Q: What does r2SCAN give for FeCo7 intermetallic (R-3m)?
A: The unit-cell volume (hexagonal axes) is 265.4 Å³ and the number of atoms in the cell is 24.

Q: What does HSE06 give for Au3Pd7 intermetallic (C2/m)?
A: The cell volume V (20 atoms) is 314.0 Å³.

Task: estimate the r2SCAN+SOC result for Si4Ge3Sn (Pm).
Answer: unit-cell volume 181.7 Å³ and number of formula units Z 1

Task: estimate the PET-MAD-S 1.6 (machine-learned potential) result for hafnium niobium carbide (HfNbC2) (P4/mmm).
Answer: cell volume 47.02 Å³ and number of formula units Z 1

Q: What does PBEsol give for V6WPt intermetallic (I4/mmm)?
A: The cell volume V (Z = 2) is 214.1 Å³.

Q: What does r2SCAN+rVV10 give for C14H22N2Sn (Cmcm)?
A: The unit-cell volume is 1385 Å³, the number of formula units Z is 4 and the volume per atom is 8.880 Å³.

Q: What does HSE06 give for strontium scandium antimonide (SrScSb) (I4/mmm)?
A: The unit-cell volume (Z = 4) is 363.3 Å³.

Task: estimate the PBE+U result for lithium iron fluoride (LiFeF3) (Cmc2_1).
Answer: unit-cell volume 232.8 Å³ and number of atoms in the cell 20

Task: estimate the HSE06 result for cadmium mercury zinc sulfide (CdHg2ZnS4) (Cm).
Answer: unit cell volume 387.3 Å³ and number of formula units Z 2

Q: What does r2SCAN give for Ba2ZnSi2O7 (C2/c)?
A: The conventional cell volume is 715.2 Å³ and the number of atoms in the cell is 48.

Q: What does r2SCAN+U give for strontium manganese ruthenium oxide (Sr6Mn2RuO12) (C2/m)?
A: The unit cell volume (Z = 2) is 562.8 Å³ and the volume per atom is 13.40 Å³.

Q: What does LDA give for gallium(I) chloride (Cmcm) (remark: doubtful: it relaxed to a cell whose proportions differ from the given one's by over 8%)?
A: The conventional cell volume (8 atoms) is 189.8 Å³ and the volume per atom is 23.73 Å³.